- rhombohedral In3Te2 in R-3m: r2SCAN formation energy -0.2 eV/atom
- monoclinic GdYI6 in C2: r²SCAN+rVV10 shifted to the HSE06 gap RI (λ = 589 nm, ⊥ ab plane) 2.12, real part of the refractive index for E ∥ a at 589 nm 2.16, index of refraction along b at a wavelength of 589 nm 2.16